Simulation summary

Q: What does r2SCAN+rVV10 give for CaF (calcium fluoride) in P4/nmm, No. 129?
A: The Drude plasma frequency is 3.63 eV, the root mean square (RMS) electron velocity on the Fermi surface is 6.38 ×10⁵ m/s, the interconnect figure of merit ρλ is 24.2 ×10⁻¹⁶ Ω m², the lowest plasma frequency ωp is 0.72 eV, the maximum plasma frequency is 4.41 eV and the ρλ product along the best axis is 16.3 ×10⁻¹⁶ Ω m².

Task: estimate the r2SCAN+rVV10 result for Y6C2I7 in C2/m, No. 12.
Answer: Drude plasma frequency 1.39 eV, root mean square (RMS) electron velocity on the Fermi surface 2.78 ×10⁵ m/s, interconnect figure of merit ρλ 79.8 ×10⁻¹⁶ Ω m², lowest plasma frequency ωp 0.41 eV, maximum plasma frequency 2.33 eV and ρλ product along the best axis 29.7 ×10⁻¹⁶ Ω m²

Task: estimate the r²SCAN result for HfIrAl in Cmcm.
Answer: Drude plasma frequency 4.18 eV, root mean square (RMS) electron velocity on the Fermi surface 5.19 ×10⁵ m/s, interconnect figure of merit ρλ 16.0 ×10⁻¹⁶ Ω m², lowest plasma frequency ωp 3.81 eV, maximum plasma frequency 4.58 eV and ρλ product along the best axis 14.4 ×10⁻¹⁶ Ω m²

Task: estimate the r2SCAN+rVV10 result for Nb2PtTe6 (niobium platinum telluride) in C2/m, No. 12.
Answer: Drude plasma frequency 2.05 eV, root mean square (RMS) electron velocity on the Fermi surface 4.56 ×10⁵ m/s, interconnect figure of merit ρλ 57.3 ×10⁻¹⁶ Ω m², lowest plasma frequency ωp 0.69 eV, maximum plasma frequency 3.13 eV and ρλ product along the best axis 26.5 ×10⁻¹⁶ Ω m²

Q: What does r²SCAN give for the Zn-Ga-Sn compound Zn2Ga3Sn in Cmcm, No. 63?
A: The Drude plasma frequency is 7.54 eV, the root mean square (RMS) electron velocity on the Fermi surface is 11.1 ×10⁵ m/s, the interconnect figure of merit ρλ is 10.1 ×10⁻¹⁶ Ω m², the lowest plasma frequency ωp is 7.25 eV, the maximum plasma frequency is 7.99 eV and the ρλ product along the best axis is 9.14 ×10⁻¹⁶ Ω m².

Q: What does r²SCAN give for CsMo6Se7 (cesium molybdenum selenide) in R-3, No. 148?
A: The Drude plasma frequency is 0.88 eV, the root mean square (RMS) electron velocity on the Fermi surface is 1.28 ×10⁵ m/s, the interconnect figure of merit ρλ is 96.8 ×10⁻¹⁶ Ω m², the lowest plasma frequency ωp is 0.38 eV, the maximum plasma frequency is 1.05 eV and the ρλ product along the best axis is 71.4 ×10⁻¹⁶ Ω m².

Q: What does r²SCAN give for Ti6Sb2P in P-62m, No. 189?
A: The Drude plasma frequency is 1.99 eV, the root mean square (RMS) electron velocity on the Fermi surface is 1.75 ×10⁵ m/s, the interconnect figure of merit ρλ is 23.5 ×10⁻¹⁶ Ω m², the lowest plasma frequency ωp is 1.80 eV, the maximum plasma frequency is 2.33 eV and the ρλ product along the best axis is 16.6 ×10⁻¹⁶ Ω m².

Q: What does r²SCAN give for CrMn4Co10Si5 (chromium manganese cobalt silicide) in R-3m, No. 166?
A: The Drude plasma frequency is 3.02 eV, the root mean square (RMS) electron velocity on the Fermi surface is 3.84 ×10⁵ m/s, the interconnect figure of merit ρλ is 22.3 ×10⁻¹⁶ Ω m², the lowest plasma frequency ωp is 2.10 eV, the maximum plasma frequency is 3.39 eV and the ρλ product along the best axis is 17.9 ×10⁻¹⁶ Ω m².

Q: What does r²SCAN give for CaPt4Si2 (calcium platinum silicide) in P4_2/mnm, No. 136?
A: The Drude plasma frequency is 3.97 eV, the root mean square (RMS) electron velocity on the Fermi surface is 4.84 ×10⁵ m/s, the interconnect figure of merit ρλ is 16.6 ×10⁻¹⁶ Ω m², the lowest plasma frequency ωp is 3.15 eV, the maximum plasma frequency is 5.23 eV and the ρλ product along the best axis is 10.6 ×10⁻¹⁶ Ω m².

Q: What does r²SCAN give for the Ba-Ag-Al compound BaAg4Al9 in I4/mcm, No. 140?
A: The Drude plasma frequency is 4.30 eV, the root mean square (RMS) electron velocity on the Fermi surface is 6.20 ×10⁵ m/s, the interconnect figure of merit ρλ is 18.1 ×10⁻¹⁶ Ω m², the lowest plasma frequency ωp is 3.86 eV, the maximum plasma frequency is 5.07 eV and the ρλ product along the best axis is 14.6 ×10⁻¹⁶ Ω m².

Q: What does r²SCAN give for Pd7AgP2 in I4/mmm?
A: The Drude plasma frequency is 4.19 eV, the root mean square (RMS) electron velocity on the Fermi surface is 4.73 ×10⁵ m/s, the interconnect figure of merit ρλ is 15.3 ×10⁻¹⁶ Ω m², the lowest plasma frequency ωp is 4.06 eV, the maximum plasma frequency is 4.43 eV and the ρλ product along the best axis is 14.9 ×10⁻¹⁶ Ω m².

Task: estimate the r²SCAN result for the Mg-Zr-Ir-Pt compound MgZrIrPt in I-4m2, No. 119.
Answer: Drude plasma frequency 5.00 eV, root mean square (RMS) electron velocity on the Fermi surface 7.93 ×10⁵ m/s, interconnect figure of merit ρλ 15.8 ×10⁻¹⁶ Ω m², lowest plasma frequency ωp 2.27 eV, maximum plasma frequency 8.04 eV and ρλ product along the best axis 6.20 ×10⁻¹⁶ Ω m²

Q: What does r²SCAN give for Zr3Rh2Ag in P4/mmm?
A: The Drude plasma frequency is 4.89 eV, the root mean square (RMS) electron velocity on the Fermi surface is 4.39 ×10⁵ m/s, the interconnect figure of merit ρλ is 9.60 ×10⁻¹⁶ Ω m², the lowest plasma frequency ωp is 2.92 eV, the maximum plasma frequency is 5.62 eV and the ρλ product along the best axis is 7.33 ×10⁻¹⁶ Ω m².

Q: What does r²SCAN give for Ba3SrAg4 in Pmm2?
A: The Drude plasma frequency is 3.35 eV, the root mean square (RMS) electron velocity on the Fermi surface is 4.62 ×10⁵ m/s, the interconnect figure of merit ρλ is 22.1 ×10⁻¹⁶ Ω m², the lowest plasma frequency ωp is 2.52 eV, the maximum plasma frequency is 3.92 eV and the ρλ product along the best axis is 17.0 ×10⁻¹⁶ Ω m².

Task: estimate the r²SCAN result for La3PdZn3 in Imm2.
Answer: Drude plasma frequency 2.69 eV, root mean square (RMS) electron velocity on the Fermi surface 2.60 ×10⁵ m/s, interconnect figure of merit ρλ 19.7 ×10⁻¹⁶ Ω m², lowest plasma frequency ωp 2.08 eV, maximum plasma frequency 3.08 eV and ρλ product along the best axis 15.2 ×10⁻¹⁶ Ω m²

Q: What does r²SCAN give for Sr2ZnGa7 in P-4m2?
A: The Drude plasma frequency is 4.68 eV, the root mean square (RMS) electron velocity on the Fermi surface is 8.45 ×10⁵ m/s, the interconnect figure of merit ρλ is 20.4 ×10⁻¹⁶ Ω m², the lowest plasma frequency ωp is 2.54 eV, the maximum plasma frequency is 5.44 eV and the ρλ product along the best axis is 15.7 ×10⁻¹⁶ Ω m².

Task: estimate the r²SCAN result for Y2Ir6B (yttrium iridium boride) in Fm-3m, No. 225.
Answer: Drude plasma frequency 5.56 eV, root mean square (RMS) electron velocity on the Fermi surface 6.79 ×10⁵ m/s and interconnect figure of merit ρλ 11.0 ×10⁻¹⁶ Ω m²

Q: What does r²SCAN give for Zr7Co2Pt2 in Imm2?
A: The Drude plasma frequency is 2.34 eV, the root mean square (RMS) electron velocity on the Fermi surface is 2.04 ×10⁵ m/s, the interconnect figure of merit ρλ is 20.8 ×10⁻¹⁶ Ω m², the lowest plasma frequency ωp is 1.44 eV, the maximum plasma frequency is 3.39 eV and the ρλ product along the best axis is 11.1 ×10⁻¹⁶ Ω m².

Q: What does r²SCAN give for Sr4Nb3O10 (strontium niobium oxide) in I4/mmm, No. 139?
A: The Drude plasma frequency is 3.56 eV, the root mean square (RMS) electron velocity on the Fermi surface is 5.24 ×10⁵ m/s, the interconnect figure of merit ρλ is 21.7 ×10⁻¹⁶ Ω m², the lowest plasma frequency ωp is 1.42 eV, the maximum plasma frequency is 4.24 eV and the ρλ product along the best axis is 16.2 ×10⁻¹⁶ Ω m².

Q: What does r²SCAN give for Ru2ZnGe (ruthenium zinc germanide) in Fm-3m, No. 225?
A: The Drude plasma frequency is 6.88 eV, the root mean square (RMS) electron velocity on the Fermi surface is 5.26 ×10⁵ m/s, the interconnect figure of merit ρλ is 6.38 ×10⁻¹⁶ Ω m² and the charge-current spin polarization Pj is -5 %.

Q: What does r2SCAN+rVV10 give for the Pd-In-Bi compound Pd3In2Bi2 in R-3m, No. 166?
A: The Drude plasma frequency is 5.04 eV, the root mean square (RMS) electron velocity on the Fermi surface is 7.29 ×10⁵ m/s, the interconnect figure of merit ρλ is 14.6 ×10⁻¹⁶ Ω m², the lowest plasma frequency ωp is 4.80 eV, the maximum plasma frequency is 5.16 eV and the ρλ product along the best axis is 14.0 ×10⁻¹⁶ Ω m².

Task: estimate the r²SCAN result for ScAu2Zn3 in P6/mmm.
Answer: Drude plasma frequency 4.17 eV, root mean square (RMS) electron velocity on the Fermi surface 6.20 ×10⁵ m/s, interconnect figure of merit ρλ 21.8 ×10⁻¹⁶ Ω m², lowest plasma frequency ωp 3.02 eV, maximum plasma frequency 5.81 eV and ρλ product along the best axis 13.8 ×10⁻¹⁶ Ω m²

Q: What does r²SCAN give for TiVAl2 in P4/mmm?
A: The Drude plasma frequency is 3.50 eV, the root mean square (RMS) electron velocity on the Fermi surface is 4.04 ×10⁵ m/s, the interconnect figure of merit ρλ is 17.3 ×10⁻¹⁶ Ω m², the lowest plasma frequency ωp is 3.29 eV, the maximum plasma frequency is 3.90 eV and the ρλ product along the best axis is 16.8 ×10⁻¹⁶ Ω m².

Task: estimate the r²SCAN result for the La-In-Sn compound LaIn2Sn in P4/mmm, No. 123.
Answer: Drude plasma frequency 6.43 eV, root mean square (RMS) electron velocity on the Fermi surface 9.24 ×10⁵ m/s, interconnect figure of merit ρλ 12.0 ×10⁻¹⁶ Ω m², lowest plasma frequency ωp 6.24 eV, maximum plasma frequency 6.77 eV and ρλ product along the best axis 11.1 ×10⁻¹⁶ Ω m²

Task: estimate the r²SCAN result for the Zr-Co-Sn compound ZrCo4Sn in F-43m, No. 216.
Answer: Drude plasma frequency 2.02 eV, root mean square (RMS) electron velocity on the Fermi surface 1.40 ×10⁵ m/s, interconnect figure of merit ρλ 18.5 ×10⁻¹⁶ Ω m² and charge-current spin polarization Pj -64 %

Q: What does r²SCAN give for Fe2Ni5Rh5 in C2/m?
A: The Drude plasma frequency is 4.11 eV, the root mean square (RMS) electron velocity on the Fermi surface is 3.23 ×10⁵ m/s, the interconnect figure of merit ρλ is 11.5 ×10⁻¹⁶ Ω m², the lowest plasma frequency ωp is 3.69 eV, the maximum plasma frequency is 4.31 eV and the ρλ product along the best axis is 10.1 ×10⁻¹⁶ Ω m².

Q: What does r²SCAN give for LaAlGe (lanthanum aluminum germanide) in I4_1md, No. 109?
A: The Drude plasma frequency is 1.34 eV, the root mean square (RMS) electron velocity on the Fermi surface is 4.02 ×10⁵ m/s, the interconnect figure of merit ρλ is 120 ×10⁻¹⁶ Ω m², the lowest plasma frequency ωp is 1.15 eV, the maximum plasma frequency is 1.43 eV and the ρλ product along the best axis is 108 ×10⁻¹⁶ Ω m².